Calculated properties

Ti₂Ta₄C₃S₃ (C2/c, No. 15)
functional: r²SCAN
resistivity times mean free path along worst axis: 29.9 ×10⁻¹⁶ Ω m²

perovskite KCoF3 (Pm-3m)
functional: HSE06+D3
calculated least direct gap: 5.09 eV

TiIr₃Zn₂ (Cmmm, No. 65)
functional: r²SCAN
elastic constant (C44): 134 GPa
elastic constant (C55): 132 GPa
elastic constant (C66): 76.6 GPa

CdSbP (C2, No. 5)
functional: HSE06
volume: 26.9 Å³/atom

C₁₆H₁₃Cl₂FN₂OS (P1̄, No. 2)
functional: r2SCAN + SOC
r2SCAN gap with the coupling: 2.54 eV

In₅Te₆ (C2/m, No. 12), biaxially strained by -1.5% in the (010) plane
functional: PET-OMAD-S (machine-learned potential)
energy relative to the unstrained cell: 2.743 meV/atom
mean in-plane stress, positive in tension: -1.006 GPa

La₁₂Ni₅Ga (Immm, No. 71)
functional: r²SCAN
mean Bader charge (La): 0.77 e
mean Bader charge (Ni): -1.48 e
mean Bader charge (Ga): -1.82 e

AgMgGaSe3 (Cm)
functional: r2SCAN + SOC
remark: The undoped crystal's own electrons and holes change the coefficient by 10 μV/K or more up to 10¹⁹ per cm³ at 900 K, and the second set's often at heavier doping and lower temperature too. Those values hang on the gap, and on giving electrons and holes the same relaxation time. r2SCAN usually makes a gap too narrow. HSE06 gives these bands a gap of 1.30 eV
undoped Seebeck coefficient (600 K): -404 μV/K
undoped Seebeck coefficient (900 K): -271 μV/K

LaO₃ (Cmcm, No. 63), (001) surface plane, thickness t = 8.3 Å
functional: rMS-RPBEl
surface ionization energy: 4.11 eV

KSrY(BO₃)₂ (P2₁/m, No. 11)
functional: HSE06
calculated band gap: 5.69 eV

Sr₄(CN₂)N₂ (Pnma, No. 62)
functional: r2SCAN + SOC
remark: The undoped crystal's own electrons and holes change the coefficient by 10 μV/K or more up to 10¹⁸ per cm³ at 900 K, and the second set's often at heavier doping and lower temperature too. Those values hang on the gap, and on giving electrons and holes the same relaxation time. r2SCAN usually makes a gap too narrow; The holes are so heavy that they may hop rather than move in bands, which the calculation assumes
undoped carriers of each sign (900 K): 2e+16 per cm³

LaNi2Ga (Pmmn)
functional: r²SCAN
nearest neighbours (Ni–Ga): 2.44 Å
nearest neighbours (La–Ni): 2.82 Å

Ti₃Al(0001)/InGaAs₂(100) [zincblende (110)]
functional: r2SCAN+rVV10
remark: this method failed a lab check: work of separation
work of separation: 2.41 J/m²

YCuZnGa2 (I-4m2)
functional: r²SCAN
electrons per atom (filled shells, Ga 4s): 1.2
band centre from the Fermi level (filled shells, Ga 4s): -6.94 eV
electrons per atom (filled shells, Ga 4p): 2.8
band centre from the Fermi level (filled shells, Ga 4p): -2.86 eV

Al4As3Sb (Pmm2), +1% biaxial strain in the (001) plane, other dimensions held
functional: DD-r2SCANH
calculated smallest direct gap: 1.661 eV

orthorhombic Ta₃N₅, substitutional Sn on the Ta site (site 2 of 2), 1 out of 18
functional: r2SCAN+D3(BJ)-ATM
calculated widest gap near the Fermi level: 1.778 eV
calculated gap between filled and empty levels: 0.000 eV

ZrO2 (Pca21), -3% biaxial strain in the (010) plane
functional: MS1
hole mass (harmonic mean over directions): 1.993 m_e

Ca₄Cu₈PbGeAs₆ (I4̄2m, No. 121)
functional: HSE06
density of states within about 0.4 eV of the Fermi level: 0.218 states/eV per atom

pyrochlore La2Hf2O7 (Fd-3m), Zr on La's site
functional: r2SCAN with HSE06 band edges
zero phonon line (hole capture at charge 0): 4.86 eV
mean phonon energy (hole capture at charge 0): 53 meV
emission peak if radiative (hole capture at charge 0): 4.01 eV

Ag5Br4F (R3m)
functional: r2SCAN+rVV10
mean Bader basin volume (Ag): 23.6 Å³
mean Bader basin volume (Br): 33.0 Å³
mean Bader basin volume (F): 15.1 Å³

SrTe₃O₈ (P4₂/m, No. 84)
functional: r²SCAN
bulk over shear modulus: 3.25
longitudinal sound speed: 4.70 km/s
transverse sound speed: 2.19 km/s
mean sound speed: 2.47 km/s
Debye temperature: 310 K
minimum lattice thermal conductivity: 0.90 W/(m K)

MgZrCoRh (F4̄3m, No. 216)
functional: r²SCAN
remark: metallic, and in good metals electrons carry most of the heat
bulk over shear modulus: 2.19
longitudinal sound speed: 5.34 km/s
transverse sound speed: 2.85 km/s
mean sound speed: 3.18 km/s
Debye temperature: 379 K
minimum lattice thermal conductivity: 0.98 W/(m K)

Ru₈GaGe₂ (Immm, No. 71)
functional: HSE06
volume: 13.8 Å³/atom

NaP₂ (C2/m, No. 12)
functional: r²SCAN
magnetic moment: 0.00 μB/atom

InGaZnO₄ glass, C at an interstitial site, mean value for the sites sampled
functional: HSE06
remark: this method missed its lab check; a learned potential made the glass; only 2 of 6 sites gave a value
vertical level above valence band (charge 0 to +1): 1.11 eV
vertical level below conduction band (charge 0 to +1): 1.62 eV
vertical level above valence band (charge -1 to 0): 1.53 eV
vertical level below conduction band (charge -1 to 0): 1.13 eV

Lu₂SiO₅ (P2₁/c, No. 14)
functional: r²SCAN
electron effective mass: 0.49 m_e

Si–Al–O–N glass (31.8 at.% Si, 9 at.% Al, 23.7 at.% O and 35.5 at.% N)
functional: r2SCAN+rVV10
remark: a learned potential made the glass
harmonic heat capacity (100 K): 0.193 J/(g K)
harmonic heat capacity (150 K): 0.349 J/(g K)
harmonic heat capacity (200 K): 0.490 J/(g K)
harmonic heat capacity (250 K): 0.612 J/(g K)
harmonic heat capacity (300 K): 0.715 J/(g K)
harmonic heat capacity (400 K): 0.868 J/(g K)

LN-type ZnSnO₃, substitutional Na on the Sn site, 1 out of 8
functional: r2SCAN+rVV10
remark: doubtful: it includes the strain energy of another functional's geometry
substitution energy: 6.47 eV

CaPtGe₂ (R3̄m, No. 166)
functional: PBEsol
density of states within about 0.2 eV of the Fermi level: 0.316 states/eV per atom
mean Fermi velocity: 7.248 10⁵ m/s

Na₄In₃RuO₈ (R3̄m, No. 166)
functional: HSE06
sizes of the largest moments within atomic spheres (Ru): 0.70 μB

La₃Ta₂N₆ (I4/mmm, No. 139)
functional: r²SCAN
bulk modulus: 172 GPa

BaPt₂As₂ (P2₁/m, No. 11)
functional: r²SCAN
states at Fermi level with spin-orbit coupling: 0.56 per eV per atom